Simulation summary

Task: estimate the r2SCAN result for GdSn3 (Pm-3m).
Answer: total spin moment 0.00 μB per formula unit

Task: estimate the PBE result for CrCuInAl (P4mm, #99) (remark: not the ground state).
Answer: total spin moment 2.48 μB per formula unit

Task: estimate the HSE06+D3 result for AlGeSe (P2/m).
Answer: total spin moment 0.00 μB per formula unit

Q: What does optB88-vdW give for Mn3Fe5 (R32) (remark: another spin order may be lower)?
A: The total spin moment is 19.14 μB per formula unit.

Task: estimate the r2SCAN result for Zr4TlC2 (P63/mmc).
Answer: total spin moment 0.00 μB per formula unit

Q: What does r2SCAN give for LuFeC2 (P4/nmm) (remark: another spin order may be lower)?
A: The total spin moment is 1.95 μB per formula unit.

Task: estimate the r2SCAN+rVV10 result for La5Ge3P (P6_3/mcm, #193).
Answer: total spin moment 0.00 μB per formula unit

Q: What does r2SCAN give for LaAgAl6 (P4/mmm)?
A: The total spin moment is 0.00 μB per formula unit.